First-principles data

Q: What does r2SCAN give for Sc2MgSi2 (space group P4/mbm, No. 127)?
A: The density of states at the Fermi level is 0.31 per eV per atom.

Task: estimate the r²SCAN+rVV10 result for non-crystalline Si11.7Ti2.3Te19.3O66.7 (remark: a learned potential made the glass).
Answer: mass density 4.40 g/cm^3

Q: What does r²SCAN+rVV10 give for Pb4O2SBr2 (space group C2/m, No. 12)?
A: The n(Pb 6s) per atom summed over filled states is 1.9, the occupied Pb 6s band centre relative to the VBM is -6.46 eV, the n(Pb 6p) per atom summed over filled states is 1.1, the occupied Pb 6p band centre relative to the VBM is -2.96 eV, the n(O 2p) per atom summed over filled states is 4.9 and the occupied O 2p band centre relative to the VBM is -2.69 eV.

Task: estimate the HSE06 result for a Li-for-Zn substitution (Li_Zn) in ZnInPS (space group R3m, No. 160).
Answer: (0/−1) acceptor level above the valence band 0.05 eV and (0/−1) acceptor level below the conduction band 1.64 eV

Task: estimate the HSE06 result for GeTiO4 (space group P2_1/c, No. 14).
Answer: calculated band-gap energy 3.22 eV

Task: estimate the HSEsol result for nickel sulfate (space group Cmcm, No. 63).
Answer: formation energy -1.57 eV per atom
Measurements on it find a formation enthalpy of -1.539 eV/atom (298 K, dissociation pressure).

Task: estimate the r²SCAN+rVV10 shifted to the HSE06 gap result for Na3Ce2NpTe6 (space group C2/m, No. 12).
Answer: long-wavelength refractive index 2.50, ε_inf 6.23, real refractive index (589 nm) 2.76, birefringence in the long-wavelength limit 0.194, birefringence at 589 nm 0.337 and direct absorption onset at α = 1 μm⁻¹ 2.06 eV

Q: What does r2SCAN give for a La-for-Ta substitution (La_Ta) in non-crystalline Ta2O5 (mean over sites, Fermi level at the valence band's top, against double hcp La and bcc Ta) (remark: the same calculation in HSE06 failed its lab check; a learned potential made the glass)?
A: The defect formation enthalpy in charge state 0 is 2.66 eV, the defect formation enthalpy in charge state -1 is 4.14 eV and the defect formation enthalpy in charge state -2 is 4.85 eV.

Q: What does r2SCAN give for V2Ni8Pt (space group C2/m, No. 12)?
A: The free-carrier plasma frequency is 2.55 eV, the square root of the mean-square Fermi velocity is 1.72 ×10⁵ m/s, the ρ0 × λ is 14.7 ×10⁻¹⁶ Ω m², the lowest plasma frequency ωp is 2.25 eV, the largest principal value of ωp is 2.90 eV and the resistivity–mean free path product along the best axis is 12.6 ×10⁻¹⁶ Ω m².

Task: estimate the GW (G₀W₀@PBE) result for Mg3HgS4 (space group P-43m) (at 3 GPa).
Answer: calculated Eg (direct) 3.389 eV

Q: What does r²SCAN shifted to the HSE06 gap give for K2SnAs2O6 (space group P-3m1)?
A: The n⊥c (λ = 589 nm) is 1.89 and the refractive index nc at 589 nm is 1.78.

Q: What does r²SCAN+U give for the (100) surface plane of Ba2CoWO6 (space group Fm-3m, No. 225) (terminated by a half layer of Ba, with O beneath)?
A: The Co magnetic moment (topmost sites, within atomic spheres) is 2.54 μ_B.

Q: What does r2SCAN give for SrMnPtO6 (space group P312, No. 149)?
A: The K/G is 2.41, the longitudinal speed of sound is 5.24 km s⁻¹, the transverse sound velocity is 2.71 km s⁻¹, the average sound velocity is 3.03 km s⁻¹, the TD is 381 K and the lower limit of lattice thermal conductivity is 1.1 W/m-K.

Q: What does r2SCAN give for Sc3Mg2Zr2 (space group Cmmm, No. 65)?
A: The bulk modulus B is 58 GPa.

Q: What does r2SCAN give for Pb4TiO6 (space group Cc)?
A: The single-crystal elastic constant C46 is 1.0 GPa.

Q: What does r²SCAN+rVV10 give for rock-salt MgO(100) on orthorhombic Al4CO4(010)?
A: The W_sep is 0.72 J/m2, the shortest nearest-neighbour distance across the interface is 1.89 Å and the interface dipole is -1.44 eV.

Task: estimate the GAM result for a neutral Te vacancy in Mn3Si2Te6 (space group P-31c) (44-atom cell, from the pure elements) (remark: not the ground state; doubtful: it includes the strain energy of another functional's geometry).
Answer: E_form 1.30 eV

Task: estimate the r2SCAN result for the (10-10) surface plane of Ba2PdSn6 (space group P-3m1, No. 164) (5.9 Å thick film).
Answer: surface energy per unit area 0.39 J/m2

Q: What does HSE06 with spin–orbit coupling give for electrons in Y2AlF9 (space group P-3m1, No. 164)?
A: The maximum power factor divided by relaxation time at 300 K is 3.3 ×10¹⁰ W/(m K² s), the maximum power factor divided by relaxation time at 600 K is 9.6 ×10¹⁰ W/(m K² s) and the maximum power factor divided by relaxation time at 900 K is 18 ×10¹⁰ W/(m K² s).

Task: estimate the r2SCAN result for BaCa2Ag3 (space group P4/mmm).
Answer: free-carrier plasma frequency 4.32 eV, square root of the mean-square Fermi velocity 5.30 ×10⁵ m/s, ρ0 × λ 15.2 ×10⁻¹⁶ Ω m², lowest plasma frequency ωp 4.29 eV, largest principal value of ωp 4.38 eV and resistivity–mean free path product along the best axis 15.2 ×10⁻¹⁶ Ω m²

Task: estimate the r²SCAN+U result for BaMn2F6 (space group P-31m).
Answer: site-resolved magnetic moment (Mn) 4.27 μ_B and site-resolved magnetic moment (F) 0.06 μ_B

Task: estimate the PBEsol result for Cu2B2S2TeSe (space group C2) (remark: doubtful).
Answer: static dielectric constant ε0 11.2

Q: What does r2SCAN give for cadmium phosphite (space group R-3, No. 148)?
A: The valence-band separation Ev1 − Ev2 is 0.00 eV.

Task: estimate the r²SCAN+U+rVV10 result for the (100) surface plane of cesium tetrabromomanganate(II) (space group Pnma, No. 62) (Cs-terminated, with Br and Cs beneath, from the bulk band edges).
Answer: surface ionization potential 5.22 eV